[DFT (r2SCAN)] Pd₃V₂S₈ in Pbam: electron effective mass along the c axis = 0.42 m_e, effective electron mass in the a direction = 9.6 m_e, conduction-band effective mass along b = 15 m_e